r²SCAN gives orthorhombic KNiPu2S4 (Cmcm) an energy above the convex hull of 10 meV/atom, a cohesive energy of 4.71 eV per atom, a density of states at the Fermi level of 0.34 per eV per atom, a band value of the electronic specific heat coefficient of 6.48 mJ/(mol K²), a mass per unit volume of 6.32 g/cm³ and an E_form (SOC) of -1.712 eV per atom.
r²SCAN gives orthorhombic Fe2Ni5Ir (Pbam) an energy above the convex hull of 1 meV/atom, a cohesive energy of 5.09 eV per atom, a density of states at the Fermi level of 0.44 per eV per atom, a band value of the electronic specific heat coefficient of 8.24 mJ/(mol K²), a mass per unit volume of 10.83 g/cm³ and an E_form (SOC) of -0.126 eV per atom.
r²SCAN predicts that orthorhombic Ca2MgAl2 (Immm) has an energy above the convex hull of 73 meV/atom, a cohesive energy of 2.80 eV per atom, a density of states at the Fermi level of 0.51 per eV per atom, a band value of the electronic specific heat coefficient of 6.00 mJ/(mol K²) and a mass per unit volume of 1.97 g/cm³.
r²SCAN predicts that orthorhombic Sc3Ag4Si4 (Immm) has an energy above the convex hull of 157 meV/atom, a cohesive energy of 4.16 eV per atom, a density of states at the Fermi level of 0.40 per eV per atom, a band value of the electronic specific heat coefficient of 10.2 mJ/(mol K²) and a mass per unit volume of 5.68 g/cm³.
r2SCAN+rVV10 predicts that tetragonal BaRuSnP (P4/nmm) has an energy above the convex hull of 112 meV/atom, a cohesive energy of 4.82 eV per atom, a density of states at the Fermi level of 0.34 per eV per atom, a band value of the electronic specific heat coefficient of 3.20 mJ/(mol K²), a mass per unit volume of 6.40 g/cm³ and an E_form (SOC) of -0.833 eV per atom.
r²SCAN gives hexagonal Zr5Si3N (P63/mcm) an energy above the convex hull of 0.0 meV/atom, a cohesive energy of 6.42 eV per atom, a density of states at the Fermi level of 0.36 per eV per atom, a band value of the electronic specific heat coefficient of 7.56 mJ/(mol K²) and a mass per unit volume of 6.04 g/cm³.
r²SCAN predicts that La4Ag3Ga2 (P-3m1) has an energy above the convex hull of 112 meV/atom, a cohesive energy of 3.69 eV per atom, a density of states at the Fermi level of 1.00 per eV per atom, a band value of the electronic specific heat coefficient of 21.24 mJ/(mol K²) and a mass per unit volume of 7.22 g/cm³.
r²SCAN gives tetragonal Na2PdH2 (I4/mmm) an energy above the convex hull of 0.0 meV/atom, a cohesive energy of 2.51 eV per atom, a density of states at the Fermi level of 0.07 per eV per atom, a band value of the electronic specific heat coefficient of 0.80 mJ/(mol K²) and a mass per unit volume of 3.64 g/cm³.
r2SCAN+rVV10 predicts that tetragonal Ba3AlS5 (I4/mcm) has an energy above the convex hull of 88 meV/atom, a cohesive energy of 4.86 eV per atom, a density of states at the Fermi level of 0.74 per eV per atom, a band value of the electronic specific heat coefficient of 15.75 mJ/(mol K²) and a mass per unit volume of 4.12 g/cm³.
r²SCAN gives orthorhombic Sc3ZnIn (Cmcm) an energy above the convex hull of 75 meV/atom, a cohesive energy of 3.56 eV per atom, a density of states at the Fermi level of 0.52 per eV per atom, a band value of the electronic specific heat coefficient of 6.15 mJ/(mol K²) and a mass per unit volume of 4.87 g/cm³.
r²SCAN predicts that Sc2NiIn (P4/mmm) has an energy above the convex hull of 29 meV/atom, a cohesive energy of 4.29 eV per atom, a density of states at the Fermi level of 0.52 per eV per atom, a band value of the electronic specific heat coefficient of 4.92 mJ/(mol K²) and a mass per unit volume of 5.76 g/cm³.
r²SCAN predicts that hexagonal PrAuGe (P63mc) (remark: 4f levels left out) has an energy above the convex hull of 0.0 meV/atom, a density of states at the Fermi level of 0.28 per eV per atom, a band value of the electronic specific heat coefficient of 1.95 mJ/(mol K²), a mass per unit volume of 9.79 g/cm³ and an E_form (SOC) of -0.926 eV per atom.